First-principles data

At the r2SCAN, harmonic level, Ni7PtSi8 in P-1 shows a maximum phonon frequency (r2SCAN) of 434 cm-1, an ω_min at cell-doubling q-points (r2SCAN, negative if imaginary) of 69 cm-1 and an upper bound of the lowest-frequency phonon gap divided by its lower bound (r²SCAN calculation, 1 without a gap) of 1.03.